Calculated properties

According to DFT-r2SCAN, SrPtSn2 in No. 11 (remark: metallic, and in good metals electrons carry most of the heat) has a ratio of bulk to shear moduli (K/G) of 2.68, a longitudinal sound velocity v_L of 3.55 km/s, a transverse sound velocity of 1.77 km/s, a Debye-averaged speed of sound of 1.99 km/s, a Debye temperature θ_D of 199 K and a minimal lattice thermal conductivity (k_min) of 0.45 W/(m K).
According to HSE06 with spin–orbit coupling, ordered Ba3As0.5P1.5 in No. 146 has an intrinsic electrical conductivity in the a direction divided by the relaxation time at 900 K of 0.0016 ×10¹⁸ per Ω m s and a σ_cc/τ at zero doping and T = 900 K of 0.0025 ×10¹⁸ per Ω m s.
At the DFT-r2SCAN level, Ta5VN6 in No. 174 (remark: doubtful) shows an electrical resistivity at 300 K of 38 μΩ cm.
According to r2SCAN with HSE06 band edges, the Si_As defect in SrZn2(AsO4)2 in No. 14 (4e Wyckoff site, (x, y, z) = (0.06, 0.08, 0.75)) (remark: further charges may be stable) has an acceptor ionization energy (0/-) of 2.04 eV and a (0/-) charge transition level below the CBM of 3.04 eV.
According to DFT-HSE06, Ta2PtSe7 in C2/m has a computed bandgap of 0.0 eV.
According to HSEsol, TiPt2S3Se3 in No. 156 (+1.6% (0001) biaxial strain, out-of-plane dimension fixed) has a computed minimum vertical band gap of 0.965 eV.
At the r2SCAN+U level, Sr2CaPuO6 in No. 14 shows a magnetization M of 0.2 μB per atom.
At the DFT-r2SCAN level, ScHfPd4Ga2 in P-6m2 shows an electronic DOS at the Fermi energy of 0.57 per eV per atom.